DFT results

- LuMnF6 [C2/c]: r²SCAN+U volume of the conventional unit cell 653.4 Å³, number of formula units Z 4
- orthorhombic BrF5 (bromine pentafluoride) [Cmc2_1]: PBEsol+D3(BJ) unit-cell volume 312.7 Å³, number of atoms in the cell 24
- orthorhombic Ba2BiNbO6 [Pmm2]: GGA-PBEsol volume of the conventional unit cell (Z = 1) 172.6 Å³
- Rb2SeCl6 [Fm-3m]: r²SCAN+rVV10 conventional cell volume (36 atoms) 976.7 Å³, volume per atom 27.13 Å³
- tetragonal CuPdPtS3 [P-4m2]: r2SCAN meta-GGA unit-cell volume 219.1 Å³, number of atoms in the cell 12
- kyanite (Al2SiO5): rigid-ion Morse (force field) cell volume (Z = 4) 290.8 Å³
- cubic AgS [F-43m]: DFT-LDA unit cell volume 168.4 Å³, number of formula units Z 4
- BaAl2HfO6 [Imm2]: MACE-MPA-0 (machine-learned potential) volume of the unit cell (20 atoms) 226.2 Å³
- trigonal MgIn2HfO6 [P-3m1]: MACE-MPA-0 (machine-learned potential) volume of the unit cell 130.0 Å³, number of atoms in the cell 10, volume per atom 13.00 Å³
- triclinic AgTaSb2Te6 [P-1]: r²SCAN+rVV10 volume of the unit cell 2377 Å³, number of atoms in the cell 80
- monoclinic HfNbNiP [P2_1/m]: r2SCAN meta-GGA unit cell volume (8 atoms) 122.0 Å³
- orthorhombic LaRhAl4 [Pmma]: r2SCAN meta-GGA cell volume V (Z = 2) 229.4 Å³, volume per atom 19.12 Å³
- rhombohedral TiO2(CO2) [R-3m]: r²SCAN+rVV10 volume of the unit cell (hexagonal axes, 18 atoms) 239.0 Å³
- orthorhombic ZnAlGaSe2S2 [P222]: r2SCAN meta-GGA unit cell volume 311.4 Å³, number of atoms in the cell 14, volume per atom 22.24 Å³
- FeB-type TiSi [Pnma]: HSE12s+SOC unit-cell volume 115.8 Å³, number of atoms in the cell 8
- cubic YPd7 [Fm-3m]: r²SCAN+D3(BJ)-ATM+SOC volume of the unit cell 506.4 Å³, number of atoms in the cell 32
- hexagonal Sc3Pt2Ga3 [P-62m]: MACE-MPA-0 (machine-learned potential) unit cell volume 148.7 Å³, number of atoms in the cell 8
- Ti4N3 [R-3m]: r2SCAN meta-GGA cell volume V (hexagonal axes, Z = 3) 224.1 Å³
- orthorhombic Mg6Ag5Sn [Immm]: r2SCAN meta-GGA volume of the conventional unit cell 451.7 Å³, number of formula units Z 2, volume per atom 18.82 Å³
- tetragonal BaMgW2O8 [I-4m2]: HSE06 hybrid DFT volume of the unit cell 393.0 Å³, number of atoms in the cell 24
- tetragonal Mg2CdZnO4 [P4/mmm]: GGA-PBEsol unit cell volume (8 atoms) 85.30 Å³, volume per atom 10.66 Å³
- MnP-type palladium monogermanide [Pnma]: GGA-PBE conventional cell volume (Z = 4) 132.7 Å³
- alpha-quartz SiO2 [P3221]: r2SCAN meta-GGA unit cell volume 113.9 Å³, number of formula units Z 3, volume per atom 12.66 Å³
- cubic ScPtAs [F-43m]: r2SCAN meta-GGA cell volume (12 atoms) 230.9 Å³